DFT results

Re5Ag3 [Cmm2, #35]
functional: hybrid DFT (HSE06)
unit-cell volume (16 atoms): 250.4 Å³

CaSnSe2 [P4/mmm, #123]
functional: PET-MAD-S 1.6 (machine-learned potential)
unit-cell volume (Z = 1): 107.4 Å³
volume per atom: 26.84 Å³

Nb2CIn MAX phase
functional: DFT-PBEsol
unit-cell volume (8 atoms): 123.9 Å³
volume per atom: 15.49 Å³

MgAl5 [P-6m2, #187]
functional: MACE-MPA-0 (machine-learned potential)
unit-cell volume (6 atoms): 104.6 Å³

Sn3WTe3Se2 [Pc, #7]
functional: HSE06+D3
unit-cell volume: 933.1 Å³
number of formula units Z: 4

NiAs-type TiSb [P63/mmc]
functional: PET-OMat-S (machine-learned potential)
unit-cell volume (Z = 2): 89.33 Å³

Hf4IrAu [P4/mmm, #123]
functional: DFT (r2SCAN)
unit-cell volume: 116.4 Å³
number of atoms in the cell: 6

InBiSe2 [R-3m, #166]
functional: DFT-PBEsol
unit-cell volume (hexagonal axes, Z = 3): 327.5 Å³